| Formula | Symmetry | Method | Remark | Result |
|---|---|---|---|---|
| Ba₂Ni₅Ge₄ | #12 | r2SCAN | - | unit cell volume 420.9 Å³; number of formula units Z 2; volume per atom 19.13 Å³ |
| 3R-MoSe2 | R3m | GFN1-xTB (tight binding) | doubtful: it relaxed to a cell whose proportions differ from the given one's by over 8% | volume of the conventional unit cell (hexagonal axes) 181.5 Å³; number of atoms in the cell 9 |
| Zn₂Re₂O₇ | #227 | PBEsol | - | cell volume 1016 Å³; number of formula units Z 8 |
| SrCu₃Ge₄O₁₂ | #204 | vdW-DF2 | - | unit cell volume 427.2 Å³; number of formula units Z 2; volume per atom 10.68 Å³ |
| β-MoGe2 | I4/mmm | PBEsol | - | unit cell volume 88.99 Å³; number of atoms in the cell 6 |
| antiperovskite Sc₃BPb | - | PET-OMAD-S (machine-learned potential) | - | unit cell volume 99.15 Å³; number of atoms in the cell 5 |
| Mg₂ZrPbO₆ | #146 | HSE06 | - | cell volume (hexagonal axes, 30 atoms) 350.8 Å³ |
| RuRhAl₂ | #225 | optB88-vdW | - | unit cell volume 216.8 Å³; number of formula units Z 4 |
| NbPBr | #187 | LDA | - | unit cell volume (6 atoms) 114.3 Å³; volume per atom 19.06 Å³ |
| Nb₁₀ReNi | #139 | r²SCAN+rVV10 | - | volume of the conventional unit cell (24 atoms) 407.7 Å³ |
| Al₃P₂As | #44 | GFN1-xTB (tight binding) | - | unit cell volume 257.1 Å³; number of atoms in the cell 12; volume per atom 21.42 Å³ |
| SnHg₂Zn₂S₅ | #44 | PBEsol | - | unit cell volume 468.7 Å³; number of formula units Z 2 |
| NaPt4Be2As2 | P4/mmm | r²SCAN+rVV10 | - | cell volume V (Z = 1) 146.8 Å³ |
| KNbTe₂ | #194 | r2SCAN | - | unit cell volume 227.4 Å³; number of atoms in the cell 8 |
| NbPd2Pt2 | C2/m | r2SCAN | - | volume of the conventional unit cell 154.2 Å³; number of formula units Z 2 |
| AlNbO₄ | #36 | PBE | - | cell volume 295.4 Å³; number of atoms in the cell 24 |
| Cs₆BSb₃ | #11 | r²SCAN+rVV10 | - | conventional cell volume 805.6 Å³; number of atoms in the cell 20 |
| Tl₂InAt₃ | #71 | r²SCAN+rVV10 | - | volume of the conventional unit cell 521.3 Å³; number of atoms in the cell 12 |
| SrW₂Si₂C | #123 | rVV10 | - | volume of the conventional unit cell 101.8 Å³; number of formula units Z 1; volume per atom 16.96 Å³ |
| rock-salt TiC | Fm-3m | PET-OMat-S (machine-learned potential) | - | unit cell volume (Z = 4) 81.60 Å³ |
| NiPt₁₂Zn₃ | #123 | r2SCAN | - | unit cell volume 234.4 Å³; number of atoms in the cell 16 |
| half-Heusler YPtSb | - | PET-OMAD-S (machine-learned potential) | - | unit cell volume 278.8 Å³; number of atoms in the cell 12 |
| TlMnO(OH)₃ | #1 | r²SCAN+U+rVV10 | - | volume of the conventional unit cell 194.2 Å³; number of atoms in the cell 18; volume per atom 10.79 Å³ |
| Na₂ThBrCl₅ | #8 | HSE06+D3(BJ) | - | unit cell volume 507.4 Å³; number of atoms in the cell 18 |